We ran r2SCAN meta-GGA on In₃Mg₄Sn (Pmma) and found that its energy above the convex hull is 61 meV per atom, its cohesion energy is 2.27 eV/atom, its total DOS at the Fermi energy is 0.40 per eV per atom, its bare Sommerfeld coefficient is 7.60 mJ/(mol K²), its theoretical density is 5.06 g/cm^3 and its heat of formation with spin-orbit effects included is -0.111 eV/atom.
When Fe₂Ni₅Rh (Pbam) is calculated with r2SCAN meta-GGA, the energy above the convex hull is 0.0 meV per atom, the cohesion energy is 4.89 eV/atom, the total DOS at the Fermi energy is 0.43 per eV per atom, the bare Sommerfeld coefficient is 8.08 mJ/(mol K²) and the theoretical density is 9.28 g/cm^3.
We ran r2SCAN meta-GGA on Ca₄InZn (C2/c) and found that its energy above the convex hull is 60 meV per atom, its cohesion energy is 2.32 eV/atom, its total DOS at the Fermi energy is 0.53 per eV per atom, its bare Sommerfeld coefficient is 7.56 mJ/(mol K²) and its theoretical density is 2.97 g/cm^3.
When CoGe₃V₁₂ (Pmmm) is calculated with r2SCAN meta-GGA, the energy above the convex hull is 14 meV per atom, the cohesion energy is 4.84 eV/atom, the total DOS at the Fermi energy is 1.04 per eV per atom, the bare Sommerfeld coefficient is 39.0 mJ/(mol K²) and the theoretical density is 7.07 g/cm^3.
When CuNi₆Rh (Fmmm) is calculated with r2SCAN meta-GGA, the energy above the convex hull is 29 meV per atom, the cohesion energy is 4.63 eV/atom, the total DOS at the Fermi energy is 1.07 per eV per atom, the bare Sommerfeld coefficient is 20.08 mJ/(mol K²) and the theoretical density is 9.67 g/cm^3.
When AlInSr (Ima2) is calculated with r2SCAN meta-GGA, the energy above the convex hull is 21 meV per atom, the cohesion energy is 3.03 eV/atom, the total DOS at the Fermi energy is 0.22 per eV per atom, the bare Sommerfeld coefficient is 1.53 mJ/(mol K²) and the theoretical density is 4.63 g/cm^3.
We ran r2SCAN meta-GGA on Cr₅Fe₇Y (Imm2) and found that its energy above the convex hull is 170 meV per atom, its cohesion energy is 4.01 eV/atom, its total DOS at the Fermi energy is 0.54 per eV per atom, its bare Sommerfeld coefficient is 16.5 mJ/(mol K²) and its theoretical density is 6.83 g/cm^3.
We ran r2SCAN meta-GGA on Ba₃GaO₉Sn₂ (P3̄m1) and found that its energy above the convex hull is 78 meV per atom, its cohesion energy is 5.08 eV/atom, its total DOS at the Fermi energy is 0.41 per eV per atom, its bare Sommerfeld coefficient is 14.7 mJ/(mol K²), its theoretical density is 6.96 g/cm^3 and its heat of formation with spin-orbit effects included is -2.342 eV/atom.
We ran r2SCAN meta-GGA on HfMgZn₂ (P4/mmm) and found that its energy above the convex hull is 50 meV per atom, its cohesion energy is 2.92 eV/atom, its total DOS at the Fermi energy is 0.45 per eV per atom, its bare Sommerfeld coefficient is 4.20 mJ/(mol K²), its theoretical density is 7.97 g/cm^3 and its heat of formation with spin-orbit effects included is -0.164 eV/atom.
When HfTi5N6 (C2/m) is calculated with r2SCAN meta-GGA, the energy above the convex hull is 21 meV per atom, the cohesion energy is 6.79 eV/atom, the total DOS at the Fermi energy is 0.41 per eV per atom, the bare Sommerfeld coefficient is 11.5 mJ/(mol K²), the theoretical density is 7.03 g/cm^3 and the heat of formation with spin-orbit effects included is -1.917 eV/atom.
When CaNi2Al8 (Pbam) is calculated with r2SCAN meta-GGA, the energy above the convex hull is 0.0 meV per atom, the cohesion energy is 4.05 eV/atom, the total DOS at the Fermi energy is 0.31 per eV per atom, the bare Sommerfeld coefficient is 7.9 mJ/(mol K²) and the theoretical density is 3.50 g/cm^3.
When Rh₄Sn₁₃U₃ (Pm3̄n) is calculated with r2SCAN meta-GGA, the energy above the convex hull is 15 meV per atom, the cohesion energy is 4.40 eV/atom, the total DOS at the Fermi energy is 0.42 per eV per atom, the bare Sommerfeld coefficient is 20.0 mJ/(mol K²), the theoretical density is 9.69 g/cm^3 and the heat of formation with spin-orbit effects included is -0.363 eV/atom.
We ran r2SCAN meta-GGA on Th3P4-type Gd₃S₄ and found that its energy above the convex hull is 55 meV per atom, its cohesion energy is 5.69 eV/atom, its total DOS at the Fermi energy is 0.84 per eV per atom, its bare Sommerfeld coefficient is 13.79 mJ/(mol K²) and its theoretical density is 6.72 g/cm^3.
We ran r2SCAN+rVV10 on CoPdSb₆ (C2/m) and found that its energy above the convex hull is 31 meV per atom, its cohesion energy is 3.45 eV/atom, its total DOS at the Fermi energy is 0.41 per eV per atom, its bare Sommerfeld coefficient is 7.76 mJ/(mol K²), its theoretical density is 7.54 g/cm^3 and its heat of formation with spin-orbit effects included is -0.174 eV/atom.
We ran r2SCAN+rVV10 on AuSb₂Sn₂ (Pbam) and found that its energy above the convex hull is 134 meV per atom, its cohesion energy is 3.21 eV/atom, its total DOS at the Fermi energy is 0.43 per eV per atom, its bare Sommerfeld coefficient is 5.10 mJ/(mol K²), its theoretical density is 8.66 g/cm^3 and its heat of formation with spin-orbit effects included is 0.057 eV/atom.
We ran r2SCAN meta-GGA on CoHfPtRh (Pmmm) and found that its energy above the convex hull is 20 meV per atom, its cohesion energy is 6.32 eV/atom, its total DOS at the Fermi energy is 0.38 per eV per atom, its bare Sommerfeld coefficient is 3.56 mJ/(mol K²), its theoretical density is 14.9 g/cm^3 and its heat of formation with spin-orbit effects included is -0.768 eV/atom.
When In₆Mg₅Sc (Immm) is calculated with r2SCAN meta-GGA, the energy above the convex hull is 21 meV per atom, the cohesion energy is 2.46 eV/atom, the total DOS at the Fermi energy is 0.40 per eV per atom, the bare Sommerfeld coefficient is 11.4 mJ/(mol K²) and the theoretical density is 5.28 g/cm^3.
We ran r2SCAN meta-GGA on Ga₂Ho (P6/mmm) and found that its energy above the convex hull is 0.0 meV per atom, its total DOS at the Fermi energy is 0.35 per eV per atom, its bare Sommerfeld coefficient is 2.46 mJ/(mol K²) and its theoretical density is 8.27 g/cm^3.
We ran r2SCAN meta-GGA on Al₂Ca₃Pt₂ (Pbcm) and found that its energy above the convex hull is 1 meV per atom, its cohesion energy is 4.44 eV/atom, its total DOS at the Fermi energy is 0.42 per eV per atom, its bare Sommerfeld coefficient is 6.93 mJ/(mol K²), its theoretical density is 5.83 g/cm^3 and its heat of formation with spin-orbit effects included is -0.880 eV/atom.
We ran r2SCAN meta-GGA on Ba₃Ge₂Zn₄ (C2/m) and found that its energy above the convex hull is 42 meV per atom, its cohesion energy is 2.64 eV/atom, its total DOS at the Fermi energy is 0.44 per eV per atom, its bare Sommerfeld coefficient is 9.36 mJ/(mol K²) and its theoretical density is 5.41 g/cm^3.
We ran r2SCAN meta-GGA on Ge₄La₂Pd₃Sc (P4̄m2) and found that its energy above the convex hull is 55 meV per atom, its cohesion energy is 4.88 eV/atom, its total DOS at the Fermi energy is 0.39 per eV per atom, its bare Sommerfeld coefficient is 9.2 mJ/(mol K²) and its theoretical density is 7.58 g/cm^3.
When Ba2Ag (Pnma) is calculated with r2SCAN+rVV10, the energy above the convex hull is 7 meV per atom, the cohesion energy is 2.70 eV/atom, the total DOS at the Fermi energy is 0.92 per eV per atom, the bare Sommerfeld coefficient is 6.51 mJ/(mol K²) and the theoretical density is 4.68 g/cm^3.
We ran r2SCAN meta-GGA on Ga₃NiSr₄ (Pmm2) and found that its energy above the convex hull is 56 meV per atom, its cohesion energy is 2.90 eV/atom, its total DOS at the Fermi energy is 0.76 per eV per atom, its bare Sommerfeld coefficient is 14.32 mJ/(mol K²) and its theoretical density is 4.29 g/cm^3.
When Al₈GeIr₂ (C2/m) is calculated with r2SCAN meta-GGA, the energy above the convex hull is 72 meV per atom, the cohesion energy is 4.74 eV/atom, the total DOS at the Fermi energy is 0.24 per eV per atom, the bare Sommerfeld coefficient is 6.4 mJ/(mol K²), the theoretical density is 6.54 g/cm^3 and the heat of formation with spin-orbit effects included is -0.478 eV/atom.